Crystal	Space group	Functional	Result
CaLaPd4In2	P-6m2	r²SCAN	volume of the unit cell 171.0 Å³; number of atoms in the cell 8
HfTaNb2N4	P2/m	PET-OMat-S (machine-learned potential)	volume of the unit cell 89.28 Å³; number of atoms in the cell 8; volume per atom 11.16 Å³
AcAg35	P-6m2	r²SCAN	volume of the unit cell (36 atoms) 649.1 Å³
CsMg2Hg2As3	Pmmm	GGA-PBEsol	volume of the unit cell 211.9 Å³; number of atoms in the cell 8
HgTeS3	Pnma	r2SCAN+rVV10	volume of the unit cell (20 atoms) 478.6 Å³
Ga6P5As	P3m1	GGA-PBEsol	volume of the unit cell 245.9 Å³; number of formula units Z 1
Ge2Nb2N5	P-3m1	r²SCAN	volume of the unit cell (9 atoms) 106.6 Å³
Ta3Ni4	I4/mmm	MACE-MPA-0 (machine-learned potential)	volume of the unit cell (Z = 2) 196.2 Å³